Computed values

- In2GaAlO6 (R3): MACE-MPA-0 (machine-learned potential) unit cell volume (hexagonal axes) 334.8 Å³, number of formula units Z 3
- Hg2Zn3CdSe6 (P1): PET-OMat-S (machine-learned potential) unit cell volume 322.2 Å³, number of formula units Z 1
- SrHfN₂ (Pna2₁): r2SCAN meta-GGA conventional cell volume 289.9 Å³, number of formula units Z 4
- ordered Ba₀.₅Sr₁.₅ZnAsSb (Pm): DFT-LDA unit cell volume (10 atoms) 297.2 Å³, volume per atom 29.72 Å³
- Mg₈Cd₈OSe₈S₇ (Cm): HSEsol unit cell volume (Z = 2) 1551 Å³
- Ta3GaC (Pm-3m): r2SCAN meta-GGA volume of the unit cell 77.40 Å³, number of formula units Z 1
- CaMgSn (F-43m): r2SCAN meta-GGA unit cell volume (Z = 4) 363.1 Å³, volume per atom 30.25 Å³
- Nd2CBr2 (P-3m1): r²SCAN+rVV10 unit cell volume 131.8 Å³, number of formula units Z 1
- ordered Ba₀.₈Sr₀.₂O (I4/mmm): rigid-ion Morse (force field) cell volume V 402.0 Å³, number of atoms in the cell 20, volume per atom 20.10 Å³
- CsBaCl3 (Pnma): r²SCAN+rVV10 unit cell volume (Z = 4) 775.0 Å³
- Rb2HgF4 (R3m): HSE06 hybrid DFT cell volume (hexagonal axes) 461.2 Å³, number of formula units Z 3, volume per atom 21.96 Å³
- HgGa₂Se₂ (R3̄m): vdW-DF3-opt2 unit cell volume (hexagonal axes, 15 atoms) 405.8 Å³, volume per atom 27.05 Å³